{"formula": "CrB-type tantalum monoboride (010) on an orthorhombic ZrGeTe4(010) substrate", "xc": "r²SCAN+rVV10", "remark": "this method failed a lab check: work of separation", "work per unit area to separate the interface into two free surfaces [J m-2]": 2.44}
{"formula": "bixbyite gadolinium oxide (110) on a cubic cesium tellurium chloride (110) substrate", "xc": "r²SCAN+rVV10", "work per unit area to separate the interface into two free surfaces [J m-2]": 0.312, "shortest distance across the interface [Å]": 2.79, "interface dipole potential [eV]": -0.706}
{"formula": "P-3m1 CaO2H2(0001) on P-3m1 SrMg2N2(0001)", "xc": "r²SCAN+rVV10", "work per unit area to separate the interface into two free surfaces [J m-2]": 1.73, "shortest distance across the interface [Å]": 1.03, "interface dipole potential [eV]": -0.445}
{"formula": "face-centered cubic gold(111) on an α-Bi2Ti4O11(20-1) substrate, fit 2", "xc": "r²SCAN+rVV10", "remark": "this method failed a lab check: work of separation", "work per unit area to separate the interface into two free surfaces [J m-2]": 0.541}
{"formula": "tetragonal praseodymium oxytelluride (103) on a cubic barium stannate (110) substrate", "xc": "r²SCAN+rVV10", "work per unit area to separate the interface into two free surfaces [J m-2]": 1.54, "shortest distance across the interface [Å]": 2.11, "interface dipole potential [eV]": -0.564}
{"formula": "Fm-3m ZrN(100) on P-3m1 La2O3(0001)", "xc": "r²SCAN+rVV10", "remark": "this method failed a lab check: work of separation", "work per unit area to separate the interface into two free surfaces [J m-2]": 1.70}
{"formula": "hexagonal manganese arsenide (10-10) on a bcc chromium(100) substrate", "xc": "r²SCAN+rVV10", "work per unit area to separate the interface into two free surfaces [J m-2]": 1.99, "shortest distance across the interface [Å]": 2.38, "work function of the film minus that of the substrate [eV]": 1.06}
{"formula": "antifluorite sodium oxide (110) on a tetragonal tungsten trioxide (001) substrate", "xc": "r²SCAN+rVV10", "work per unit area to separate the interface into two free surfaces [J m-2]": 0.920, "shortest distance across the interface [Å]": 1.90, "interface dipole potential [eV]": -2.71}